{"formula": "O8Si2TaY", "sg": "I-4m2", "xc": "GGA-PBE", "unit cell volume [Å³]": 271.0, "number of formula units Z": 2, "volume per atom [Å³]": 11.29}
{"formula": "silver aluminum oxide AgAlO2", "sg": "P6_3/mmc", "xc": "PET-OMat-S (machine-learned potential)", "volume of the unit cell [Å³]": 90.88, "number of formula units Z": 2}
{"formula": "BaO12P4Sr", "sg": "P2/m", "xc": "optB88-vdW", "conventional cell volume [Å³]": 210.8, "number of formula units Z": 1}
{"formula": "La2O3", "sg": "Pbcn", "xc": "r²SCAN", "volume of the unit cell [Å³]": 345.0, "number of atoms in the cell": 20}
{"formula": "lanthanum bismuth aluminum oxide La2BiAlO6", "sg": "P4/mmm", "xc": "r²SCAN", "unit-cell volume (10 atoms) [Å³]": 140.9}
{"formula": "Sr-Hg-Cd-Sn compound Sr4HgCdSn2", "sg": "P4/mmm", "xc": "r²SCAN", "unit-cell volume [Å³]": 261.4, "number of atoms in the cell": 8, "volume per atom [Å³]": 32.67}
{"formula": "ordered Sn0.125Ge0.25Si0.625", "sg": "Pmm2", "xc": "r2SCAN+SOC", "conventional cell volume (8 atoms) [Å³]": 179.0}
{"formula": "VRuP", "sg": "P-62m", "xc": "r²SCAN", "volume of the conventional unit cell (9 atoms) [Å³]": 119.0, "volume per atom [Å³]": 13.22}
{"formula": "ordered ZnSe0.5Te0.5", "sg": "P3m1", "xc": "GGA-PBEsol", "conventional cell volume (4 atoms) [Å³]": 100.2}
{"formula": "Pb2NbTiO6", "sg": "I4mm", "xc": "LDA", "remark": "doubtful", "unit-cell volume (Z = 2) [Å³]": 247.9}
{"formula": "CuPt-type AlInP2", "xc": "GGA-PBEsol", "unit-cell volume (hexagonal axes) [Å³]": 273.5, "number of formula units Z": 3}
{"formula": "sodium beryllium chloride Na2BeCl4", "sg": "Pna2_1", "xc": "r²SCAN", "unit-cell volume [Å³]": 659.7, "number of formula units Z": 4}
{"formula": "silver mercury sulfide AgHgS", "sg": "C2/m", "xc": "r²SCAN", "unit cell volume [Å³]": 290.0, "number of atoms in the cell": 12, "volume per atom [Å³]": 24.17}
{"formula": "potassium niobium chloride K2Nb3Cl9", "sg": "C2/m", "xc": "HSEsol", "volume of the conventional unit cell [Å³]": 1440, "number of atoms in the cell": 56}
{"formula": "potassium calcium titanium selenide K2CaTiSe4", "sg": "P2/m", "xc": "PET-MAD-S 1.6 (machine-learned potential)", "cell volume [Å³]": 214.3, "number of formula units Z": 1}
{"formula": "zirconium niobium carbide ZrNbC2", "sg": "R-3m", "xc": "MACE-MPA-0 (machine-learned potential)", "unit cell volume (hexagonal axes) [Å³]": 146.3, "number of atoms in the cell": 12}
{"formula": "VMoB4", "sg": "P21/m", "xc": "r²SCAN", "cell volume V (Z = 2) [Å³]": 104.6, "volume per atom [Å³]": 8.720}
{"formula": "NaAuI6", "sg": "P-1", "xc": "HSE", "unit-cell volume [Å³]": 383.3, "number of atoms in the cell": 8}
{"formula": "brownmillerite CoGaO5Sr2", "sg": "Ima2", "xc": "r²SCAN", "volume of the unit cell [Å³]": 472.7, "number of formula units Z": 4}
{"formula": "Sb2O5", "sg": "Cmmm", "xc": "TM", "unit-cell volume [Å³]": 192.4, "number of formula units Z": 2}
{"formula": "K2CdZr(C2O4)4·8H2O", "sg": "I-4", "xc": "r2SCAN+rVV10", "volume of the unit cell (104 atoms) [Å³]": 1088}
{"formula": "NiPtCuSn", "sg": "Pmmm", "xc": "r²SCAN", "cell volume (Z = 1) [Å³]": 57.16, "volume per atom [Å³]": 14.29}
{"formula": "SrHfO3", "sg": "R-3c", "xc": "vdW-DF3-opt1", "volume of the unit cell (hexagonal axes) [Å³]": 407.4, "number of atoms in the cell": 30}
{"formula": "Hf-Zr-Rh-Cu compound HfZrRhCu", "sg": "F-43m", "xc": "r²SCAN", "volume of the conventional unit cell (16 atoms) [Å³]": 276.6}